Computed values

r2SCAN meta-GGA run on CaAg (Pnma) finished: energy above hull = 0.0 meV/atom, cohesive energy = 2.78 eV/atom, states at Fermi level = 0.53 per eV per atom, unenhanced Sommerfeld coefficient = 2.50 mJ/(mol K²), density = 4.59 g/cm³
r2SCAN meta-GGA run on PtAgB (#166) finished: energy above hull = 31 meV/atom, cohesive energy = 5.03 eV/atom, states at Fermi level = 0.11 per eV per atom, unenhanced Sommerfeld coefficient = 0.78 mJ/(mol K²), density = 12.55 g/cm³, formation energy with spin-orbit coupling = -0.098 eV/atom
r²SCAN+U run on Mg4NiO5 (#12) finished: isochoric heat capacity (50 K) = 6 J/(mol K), isochoric heat capacity (100 K) = 46 J/(mol K), isochoric heat capacity (200 K) = 138 J/(mol K), isochoric heat capacity (298 K) = 186 J/(mol K), isochoric heat capacity (600 K) = 231 J/(mol K), isochoric heat capacity (1000 K) = 243 J/(mol K)
r2SCAN meta-GGA run on AgScSnS4 (#74) finished: vibrational entropy (50 K) = 27.3 J/(mol K), vibrational entropy (100 K) = 74.9 J/(mol K), vibrational entropy (200 K) = 159.6 J/(mol K), vibrational entropy (298 K) = 221.2 J/(mol K), vibrational entropy (600 K) = 337.4 J/(mol K), vibrational entropy (1000 K) = 424.9 J/(mol K)
r²SCAN+rVV10 run on Rb2PdI6 (Fm-3m) finished: energy above hull = 0.0 meV/atom, cohesive energy = 2.53 eV/atom, states at Fermi level = 0.16 per eV per atom, unenhanced Sommerfeld coefficient = 3.51 mJ/(mol K²), density = 5.00 g/cm³, formation energy with spin-orbit coupling = -0.880 eV/atom
r2SCAN meta-GGA run on Pd3PtAl3Ge (R3) finished: energy above hull = 38 meV/atom, cohesive energy = 4.90 eV/atom, states at Fermi level = 0.22 per eV per atom, unenhanced Sommerfeld coefficient = 4.16 mJ/(mol K²), density = 9.50 g/cm³, formation energy with spin-orbit coupling = -0.807 eV/atom
r2SCAN meta-GGA run on Pd4AuB (#15) finished: energy above hull = 0.0 meV/atom, cohesive energy = 4.57 eV/atom, states at Fermi level = 0.30 per eV per atom, unenhanced Sommerfeld coefficient = 4.26 mJ/(mol K²), density = 12.28 g/cm³, formation energy with spin-orbit coupling = -0.231 eV/atom
PBEsol+DMFT run on cubic Laves phase LaNi2 finished: electronic heat capacity coefficient γ = 3.369 mJ/(mol K²); vs measured: LaNi2 (phase not stated): Sommerfeld coefficient = 12.519 mJ/(mol K²) (low-temperature heat capacity)
r²SCAN+rVV10 run on BaPdSb3 (#63) finished: energy above hull = 62 meV/atom, cohesive energy = 3.69 eV/atom, states at Fermi level = 0.40 per eV per atom, unenhanced Sommerfeld coefficient = 4.75 mJ/(mol K²), density = 7.21 g/cm³, formation energy with spin-orbit coupling = -0.681 eV/atom
r2SCAN meta-GGA run on TiV5Cr6 (Immm) finished: energy above hull = 44 meV/atom, cohesive energy = 4.04 eV/atom, states at Fermi level = 0.99 per eV per atom, unenhanced Sommerfeld coefficient = 28.0 mJ/(mol K²), density = 6.43 g/cm³
r2SCAN meta-GGA run on Ca2Pd4Ga3Sn (#115) finished: energy above hull = 39 meV/atom, cohesive energy = 3.97 eV/atom, states at Fermi level = 0.47 per eV per atom, unenhanced Sommerfeld coefficient = 11.0 mJ/(mol K²), density = 7.05 g/cm³, formation energy with spin-orbit coupling = -0.734 eV/atom
r2SCAN meta-GGA run on Fe-B-Al metallic glass (27 at.% B and 5 at.% Al, balance Fe) (remark: a learned potential made the glass) finished: vibrational entropy at 300 K = 2.77 k_B per atom, zero-point energy = 54.4 meV/atom